Calculated properties

At the HSEsol level, Hg2ZnSe3 (space group P3m1) (P = 4 GPa) shows a theoretical smallest direct gap of 0.450 eV.

At the GW (G0W0 from HSE06) level, PbBr3 (space group C2/m) (shear strain of +2.25% between the [100] and [010] directions) shows a theoretical smallest direct gap of 3.893 eV.

At the MGGAC level, ordered In0.2Ga0.4Al0.4N (space group Imm2) shows a theoretical smallest direct gap of 2.166 eV.

At the HSE06 level, the (11-20) surface of AgInSeTe (space group R3m) (6.7 Å film) shows a theoretical smallest direct gap of 1.220 eV.

At the PBEsol level, GaAlN2 (space group P4/nmm) (at 8 GPa) shows a theoretical smallest direct gap of 2.474 eV.

At the HSE06 level, K2SCl4I2 (space group I4/mmm) shows a theoretical smallest direct gap of 2.115 eV.

At the MS2 level, half-Heusler TiPtGe (space group F-43m) (+3.6% shear strain between [001] and [110]) shows a theoretical smallest direct gap of 1.867 eV.

At the vdW-DF-C09 level, gallium mononitride (space group R3m) (cell parameters taken from AlN) shows a theoretical smallest direct gap of 2.474 eV. Experimentally, unstrained GaN (wurtzite, P63mc) has a band gap of 3.42 eV (300 K).